InYO3 (#62), +2.25% [001]/[010] shear strain / DFT (PBEsol) / E(ε) − E(0): 0.908 meV/atom / shearing stress: 1.014 GPa